Simulation summary

GeI2 in P63mc / r²SCAN+rVV10 / S_vib(50 K): 34.2 J/(mol K) / S_vib(100 K): 74.7 J/(mol K) / S_vib(200 K): 123.0 J/(mol K) / S_vib(298 K): 152.4 J/(mol K) / S_vib(600 K): 204.3 J/(mol K) / S_vib(1000 K): 242.4 J/(mol K); vs expt.: GeI2 (P-3m1): standard entropy = 32 cal/(mol K) (298.15 K)